Simulation summary

PtP2O6F2 in P-3 by r²SCAN+rVV10 -> energy cost of exfoliation per unit area (ΔE_exf) 13.9 meV/Å^2, exfoliation energy 25 meV/atom, ionization potential of the 2D sheet 8.01 eV
Al3 H7 S1 in P3m1 by r²SCAN+rVV10 -> energy cost of exfoliation per unit area (ΔE_exf) 8.5 meV/Å^2, exfoliation energy 21 meV/atom, exfoliation energy for a more favorable stacking order 10.5 meV/Å^2, electrostatic potential step across the monolayer 0.98 eV, geometric thickness of one layer (without vdW radii) 2.74 Å
rhombohedral Sb2Te3 in R-3m by r²SCAN+D4 -> energy cost of exfoliation per unit area (ΔE_exf) 16.5 meV/Å^2, E_exf (no vdW term) 5.6 meV/Å^2
C6H12CaMnO12 in C2/c by r²SCAN+U+rVV10 -> energy cost of exfoliation per unit area (ΔE_exf) 20.0 meV/Å^2, exfoliation energy 32 meV/atom, exfoliation energy of the unrelaxed monolayer 35.9 meV/Å^2, ionization potential of the 2D sheet 5.42 eV
Ge1 Te4 Zr1 in Cmc21 by r²SCAN+rVV10 -> energy cost of exfoliation per unit area (ΔE_exf) 22.8 meV/Å^2, exfoliation energy 84 meV/atom, ionization potential of the 2D sheet 4.96 eV, depth of the monolayer conduction band minimum below the vacuum level 4.00 eV
B1 Ca2 Rh1 in C2/m by r²SCAN+rVV10 -> energy cost of exfoliation per unit area (ΔE_exf) 80.0 meV/Å^2, exfoliation energy 241 meV/atom, Fermi-level DOS of the isolated layer 0.59 per eV per atom, monolayer work function 3.43 eV, geometric thickness of one layer (without vdW radii) 5.04 Å
As1 Au1 Se1 in Pca21 by r²SCAN+rVV10 -> energy cost of exfoliation per unit area (ΔE_exf) 26.5 meV/Å^2, exfoliation energy 153 meV/atom, ionization potential of the 2D sheet 5.37 eV
Br8 Nb3 in P-3m1 by r²SCAN+rVV10 -> energy cost of exfoliation per unit area (ΔE_exf) 16.4 meV/Å^2, exfoliation energy 65 meV/atom, exfoliation energy for a more favorable stacking order 16.6 meV/Å^2, electrostatic potential step across the monolayer 0.05 eV
Cu2WSe4 in I-42m by r²SCAN+rVV10 -> energy cost of exfoliation per unit area (ΔE_exf) 20.3 meV/Å^2, exfoliation energy 88 meV/atom, ionization potential of the 2D sheet 5.40 eV
PtSe2 in R-3m by r²SCAN+rVV10 -> energy cost of exfoliation per unit area (ΔE_exf) 20.1 meV/Å^2, exfoliation energy 79 meV/atom, exfoliation energy for a more favorable stacking order 22.1 meV/Å^2
I1 O1 Pu1 in P4/nmm by r²SCAN+rVV10 -> energy cost of exfoliation per unit area (ΔE_exf) 17.1 meV/Å^2, exfoliation energy 46 meV/atom, ionization potential of the 2D sheet 4.63 eV
2H-TaSe2 by vdW-DF-cx -> energy cost of exfoliation per unit area (ΔE_exf) 26.9 meV/Å^2
Hf(SO4)2·4H2O in Fddd by r²SCAN+rVV10 -> energy cost of exfoliation per unit area (ΔE_exf) 53.0 meV/Å^2, exfoliation energy 72 meV/atom, exfoliation energy of the unrelaxed monolayer 68.2 meV/Å^2, ionization potential of the 2D sheet 7.24 eV
CuC4N2H4Cl2 in C2/m by r²SCAN+rVV10 -> energy cost of exfoliation per unit area (ΔE_exf) 21.5 meV/Å^2, exfoliation energy 41 meV/atom, ionization potential of the 2D sheet 5.99 eV, depth of the monolayer conduction band minimum below the vacuum level 4.57 eV
Ni11Ge2Te4 in P4mm by r²SCAN+rVV10 -> energy cost of exfoliation per unit area (ΔE_exf) 29.8 meV/Å^2
Ba1 Ga1 Sr1 Zn1 in R3m by r²SCAN+rVV10 -> energy cost of exfoliation per unit area (ΔE_exf) 37.3 meV/Å^2, exfoliation energy 162 meV/atom, Fermi-level DOS of the isolated layer 0.65 per eV per atom, electrostatic potential step across the monolayer 0.03 eV, net moment μ_net of the free-standing layer 0.64 μB per formula unit
C9H6DyN3O7 in P-1 by r²SCAN+rVV10 (remark: 4f levels left out) -> energy cost of exfoliation per unit area (ΔE_exf) 43.5 meV/Å^2, exfoliation energy 44 meV/atom, ionization potential of the 2D sheet 5.66 eV, depth of the monolayer conduction band minimum below the vacuum level 3.16 eV
BiInSe2 in P21/m, orbitals: Bi In Se by r²SCAN+rVV10 -> energy cost of exfoliation per unit area (ΔE_exf) 35.4 meV/Å^2, Bi s contribution to the monolayer valence band maximum 3 %, monolayer VBM Bi(p) fraction 3 %, In s contribution to the monolayer valence band maximum 32 %, monolayer VBM In(p) fraction 7 %, Se s contribution to the monolayer valence band maximum 1 %
HfTiS4 in C2/m by r²SCAN+rVV10 -> energy cost of exfoliation per unit area (ΔE_exf) 19.5 meV/Å^2, exfoliation energy 70 meV/atom, ionization potential of the 2D sheet 6.41 eV, depth of the monolayer conduction band minimum below the vacuum level 5.70 eV
Cu1 Sb1 Te1 in C2/m by r²SCAN+rVV10 -> energy cost of exfoliation per unit area (ΔE_exf) 21.3 meV/Å^2, exfoliation energy 105 meV/atom, Fermi-level DOS of the isolated layer 0.10 per eV per atom, energy overlap between the valence and conduction bands of a single layer 0.17 eV, monolayer work function 3.97 eV
Mo2 O8 Zr1 in P-3m1 by r²SCAN+rVV10 -> energy cost of exfoliation per unit area (ΔE_exf) 29.5 meV/Å^2, E_exf (no vdW term) 13.94 meV/Å^2